First-principles data

| crystal | symmetry | functional | intensity reflection coefficient at 450 nm [%] | intensity reflection coefficient at 550 nm [%] | intensity reflection coefficient at 633 nm [%] | intensity reflection coefficient at 650 nm [%] |
|---|---|---|---|---|---|---|
| Ni2IrTe4 | C2/m | DFT-r2SCAN | 49 | 53 | 56 | 57 |